Calculated properties

Q: What does GGA-PBEsol give for CuSiSr in P63/mmc, no. 194?
A: The unit cell volume is 132.0 Å³, the number of formula units Z is 2 and the volume per atom is 21.99 Å³.

Task: estimate the HSE12s result for Ti2Ge in P4/nmm.
Answer: unit cell volume (Z = 2) 96.61 Å³

Q: What does MACE-MPA-0 (machine-learned potential) give for BePb2SnTe4 in P2/m, no. 10?
A: The unit cell volume is 248.0 Å³ and the number of formula units Z is 1.

Q: What does r²SCAN give for B3IrRh6 in Cmc21, no. 36?
A: The unit cell volume (40 atoms) is 466.4 Å³ and the volume per atom is 11.66 Å³.

Q: What does r2SCAN+rVV10 give for GeMnNi6 in P4/mmm, no. 123?
A: The unit cell volume (Z = 1) is 88.08 Å³ and the volume per atom is 11.01 Å³.

Q: What does r²SCAN give for sillenite-type Bi12O20Ti?
A: The unit cell volume (Z = 2) is 1067 Å³.

Task: estimate the r²SCAN result for CoIrMnSi in P42/mmc, no. 131.
Answer: unit cell volume (8 atoms) 99.04 Å³

Q: What does r2SCAN+rVV10 give for Mg3NiSb in P4/nmm, no. 129?
A: The unit cell volume is 210.7 Å³ and the number of formula units Z is 2.

Q: What does PET-OMATPES (a learned potential that was trained on r2SCAN), at its own relaxed structure and not DFT's give for B4U in P4/mbm, no. 127?
A: The unit cell volume is 199.8 Å³ and the number of formula units Z is 4.

Task: estimate the r²SCAN result for BaBiCuLaO5 in P4mm, no. 99.
Answer: unit cell volume 145.5 Å³ and number of atoms in the cell 9

Task: estimate the rev-vdW-DF2 result for SeTeW in P-6m2, no. 187.
Answer: unit cell volume (6 atoms) 137.5 Å³ and volume per atom 22.91 Å³

Q: What does r2SCAN+rVV10 give for O4SrZn3 in Cmc21, no. 36?
A: The unit cell volume (Z = 4) is 419.8 Å³ and the volume per atom is 13.12 Å³.

Task: estimate the r²SCAN result for cubic Al3Zr.
Answer: unit cell volume 68.20 Å³, number of atoms in the cell 4 and volume per atom 17.05 Å³

Task: estimate the r²SCAN result for KMoRb2Se4 in I-42m, no. 121.
Answer: unit cell volume (Z = 2) 549.1 Å³ and volume per atom 34.32 Å³

Q: What does r²SCAN give for FeHfSi in P-62m, no. 189?
A: The unit cell volume (Z = 3) is 133.1 Å³ and the volume per atom is 14.79 Å³.

Task: estimate the r²SCAN result for B4LuRh4 in P42/nmc, no. 137.
Answer: unit cell volume 206.3 Å³ and number of formula units Z 2

Q: What does r²SCAN give for CoF2 in Pa-3?
A: The unit cell volume (Z = 4) is 127.3 Å³.

Task: estimate the PET-MAD-S 1.6 (machine-learned potential) result for Ca6Si5SnSr6 in P-6, no. 174.
Answer: unit cell volume (Z = 1) 558.4 Å³ and volume per atom 31.02 Å³

Q: What does MACE-MPA-0 (machine-learned potential) give for BeCd2ZnTe4 in Cm?
A: The unit cell volume is 500.3 Å³ and the number of atoms in the cell is 16.

Q: What does r²SCAN give for BaLu2NiO5 in Immm, no. 71?
A: The unit cell volume is 237.6 Å³ and the number of formula units Z is 2.

Q: What does GGA-PBEsol give for Al7Ir4NiRh2 in C2/m, no. 12?
A: The unit cell volume (Z = 2) is 367.7 Å³.

Task: estimate the r²SCAN result for Ga9Sc2Zr in P4/mmm, no. 123.
Answer: unit cell volume (12 atoms) 203.3 Å³

Task: estimate the SCAN+rVV10 result for MnTa in Pm-3m, no. 221.
Answer: unit cell volume (Z = 1) 27.65 Å³ and volume per atom 13.82 Å³

Q: What does AM05 give for cubic NaTaO3 in Pm-3m?
A: The unit cell volume (Z = 1) is 61.64 Å³.

Q: What does r²SCAN give for AlCoO3 in R32, no. 155?
A: The unit cell volume (hexagonal axes, Z = 6) is 254.4 Å³.

Task: estimate the PET-OMat-S (machine-learned potential) result for NpSn3 in P4/mmm, no. 123.
Answer: unit cell volume (4 atoms) 101.3 Å³

Task: estimate the HSE result for CaNOY in P4/mmm, no. 123.
Answer: unit cell volume 56.90 Å³ and number of atoms in the cell 4

Task: estimate the GGA-PBEsol result for Sc2BSe in P63/mmc.
Answer: unit cell volume (8 atoms) 136.3 Å³ and volume per atom 17.04 Å³

Q: What does HSE give for AlAsGa2N2 in P3m1, no. 156?
A: The unit cell volume is 86.17 Å³, the number of atoms in the cell is 6 and the volume per atom is 14.36 Å³.

Task: estimate the r2SCAN+U result for CaEuV2O6 in Pmn21.
Answer: unit cell volume (Z = 2) 222.0 Å³

Q: What does DFT-LDA give for BaTiF6 in Fm-3m?
A: The unit cell volume (Z = 4) is 677.9 Å³ and the volume per atom is 21.19 Å³.

Task: estimate the GGA-PBEsol result for Bi2Ge3O9 in P63/m, no. 176.
Answer: unit cell volume 417.5 Å³ and number of atoms in the cell 28